Formula; Space group; Case; Functional; Remark; Result
LaCu2Sn2 intermetallic; I4/mmm; -; r2SCAN meta-GGA; -; "imaginary dielectric function ε2 (interband only) at 0.5 eV 12; imaginary dielectric function ε2 (interband only) at 0.75 eV 24; imaginary dielectric function ε2 (interband only) at 1 eV 26; imaginary dielectric function ε2 (interband only) at 1.25 eV 22; imaginary dielectric function ε2 (interband only) at 1.5 eV 18; imaginary dielectric function ε2 (interband only) at 2 eV 16"
SrNiAs (strontium nickel arsenide); I41md; -; r2SCAN meta-GGA; -; mean atomic volume 21.1 Å^3/atom
CsBiF4 (cesium bismuth fluoride); Cmcm; -; r2SCAN meta-GGA; -; "F 2p PDOS per atom integrated over occupied states 5.7; occupied F 2p band center relative to the valence band maximum -3.35 eV"
Mg6SnO8 (magnesium tin oxide); Fm-3m; substitutional N on the O site, site 24e at 0.24 0 0; r2SCAN with HSE06 band edges; The perfect crystal gains by a distortion that a defect or a carrier set off in another calculation, so it is probably unstable at 0 K, and these numbers are for the undistorted form; "number of unpaired electrons per defect of charge +2 3; number of unpaired electrons per defect of charge +1 2; number of unpaired electrons per defect of charge 0 1; number of unpaired electrons per defect of charge -1 0.00"
CaTa2O6; C2/m; electrons; HSE06 + spin-orbit coupling; -; maximum S²σ/τ at 300 K for abs(S) ≥ 100 μV/K 9.3 ×10¹⁰ W/(m K² s)
MgCd2ZnSe4; I-4; Ni on Mg's site; r2SCAN+rVV10 with HSE06 band edges; -; "zero-phonon transition energy for electron capture by the q = +1 defect 1.80 eV; reorganisation energy λ for electron capture by a centre of charge +1 0.25 eV; mean phonon energy Eph for capture of an electron by the +1 charge state 21 meV; lower bound on the electron–phonon coupling strength (Huang–Rhys S) for electron capture at defect charge +1 12.2; configuration-coordinate crossing-point barrier for electron capture by the +1 charge state 2.36 eV; vertical emission energy for radiative electron capture by the +1 state 1.55 eV"
MgZnTe2 (magnesium zinc telluride); I-42d; Mg vacancy; r2SCAN+rVV10 with HSE06 band edges; further charges may be stable; "number of unpaired electrons per defect of charge +2 0.00; number of unpaired electrons per defect of charge -1 1; number of unpaired electrons per defect of charge -2 0.00"
Ba2Cu3O5 (barium copper oxide); Cmmm; -; r2SCAN meta-GGA; -; magnetic moment 0.00 Bohr magnetons per atom
TiNbZn2 intermetallic; P4/mmm; -; r2SCAN meta-GGA; -; "mean density of states in a window of roughly ±0.2 eV centred on EF 0.612 states/eV per atom; Fermi velocity averaged over the Fermi surface 4.304 10⁵ m/s; polarization-averaged intraband plasma energy 4.873 eV; intraband plasma frequency ωp (E ∥ ab) 5.298 eV; unscreened plasma frequency along c 3.889 eV; ρ0λ averaged over transport directions 10.46 10⁻¹⁶ Ω m²"
WCo7; P-6m2; -; r2SCAN meta-GGA; -; "rate of change of the top mode's frequency with pressure 2.6 cm-1/GPa; Grüneisen parameter γi of the highest-wavenumber mode 2.14; lowest mode Grüneisen parameter γi, excluding modes below 50 cm-1 2.0; bulk modulus B 232 GPa"
SbBO4; I41/amd; temperature: 300; r2SCAN meta-GGA; -; κL along c at 300 K (r2SCAN-BTE) 28.43 W/m·K
MgPd6Pt2 intermetallic; P42/mnm; -; r2SCAN meta-GGA; -; "plasma frequency ωp 4.48 eV; Fermi velocity vF (rms) 3.18 ×10⁵ m/s; ρ·λ 9.55 ×10⁻¹⁶ Ω m²; min. plasma freq. 4.34 eV; largest principal plasma frequency 4.55 eV; resistivity scaling figure of merit ρλ for the best axis 9.09 ×10⁻¹⁶ Ω m²"
BeCd4Te5 (beryllium cadmium telluride); Cm; substitutional Se on the Te site (next to 1 Be), 1 in 15; BEEF-vdW; doubtful: it includes the strain energy of another functional's geometry; ΔE_sub -0.40 eV
As4Se2S3; C2/c; -2.4% uniaxial strain along [100]; HSE06+D3(BJ); doubtful; orientationally averaged effective hole mass (harmonic average) 0.424 m0
La2ZnGa4Al3 intermetallic; P-4m2; -; r2SCAN meta-GGA; -; "imaginary dielectric function ε2 (interband only) at 0.5 eV 53; imaginary dielectric function ε2 (interband only) at 0.75 eV 59; imaginary dielectric function ε2 (interband only) at 1 eV 43; imaginary dielectric function ε2 (interband only) at 1.25 eV 36; imaginary dielectric function ε2 (interband only) at 1.5 eV 33; imaginary dielectric function ε2 (interband only) at 2 eV 27"
BaAg2SnTe4 (barium silver tin telluride); I222; -; r2SCAN meta-GGA; -; calculated bandgap energy 0.00 eV
C15H17ClN2O; P-1; -; r2SCAN+rVV10; -; "mh* (∥ a) 1.6 m0; effective hole mass 19° away from the [01−1] direction 19 m0"
La4Hf3O12 (lanthanum hafnium oxide); R-3; -; r2SCAN meta-GGA; -; magnetic moment 0.00 Bohr magnetons per atom
Th3Co3Sb4 (thorium cobalt antimonide); I-43d; -; r2SCAN meta-GGA; -; "unscreened Drude plasma energy 0.94 eV; energy of the lowest plasmon mode 15.55 eV; absorptance averaged over the solar spectrum in the opaque limit 53 %; visible light transmission (VLT) through a 10 nm film 26 %; absorptive part ε2 of the interband dielectric function averaged from 800 to 2500 nm 17"
Ba3P2Se8; P21/c; -; r2SCAN+rVV10; -; energy spacing of the two uppermost valence bands 0.07 eV
NaAuC2 (sodium gold carbide); P4/mmm; -; DFT (PBEsol); -; mean atomic volume 18.0 Å^3/atom
Na2Sr2ZnHgBi2; P-4m2; 1 + 1 superlattice; HSE06 hybrid DFT; -; calculated bandgap energy 0.41 eV
Ho4Si2O7S3; I41/amd; -; r2SCAN meta-GGA; -; "mh (∥ ab) 2.4 m0; hole effective mass along the c axis 2.1 m0"
L12 NbRh3; -; -; r2SCAN meta-GGA; -; "average linear coefficient of thermal expansion (CTE) at 100 K 5.1 10⁻⁶/K; average linear coefficient of thermal expansion (CTE) at 200 K 7.3 10⁻⁶/K; average linear coefficient of thermal expansion (CTE) at 300 K 7.9 10⁻⁶/K; average linear coefficient of thermal expansion (CTE) at 400 K 8.1 10⁻⁶/K; average linear coefficient of thermal expansion (CTE) at 500 K 8.3 10⁻⁶/K; average linear coefficient of thermal expansion (CTE) at 700 K 8.4 10⁻⁶/K"